Computed values

formula  symmetry  case  functional  δ(Ir) relative to metallic Ir [mm/s]
intermetallic Fe5Ir4  I4/mmm  Mössbauer hyperfine parameters of 193Ir  r2SCAN  0.69
intermetallic Ti3Ir2Pd  P4/mmm  Mössbauer hyperfine parameters of 193Ir  r2SCAN  1.40
intermetallic TiIrCu  Cmcm  Mössbauer hyperfine parameters of 193Ir  r2SCAN  1.85
yttrium iridium silicide (Y2Ir2Si)  C2/c  Mössbauer hyperfine parameters of 193Ir  r2SCAN  1.29
yttrium iridium boride (YIrB)  P-6m2  Mössbauer hyperfine parameters of 193Ir  r2SCAN  2.13
Ir2FeGa  I4/mmm  193Ir Mössbauer spectrum  r2SCAN  -0.77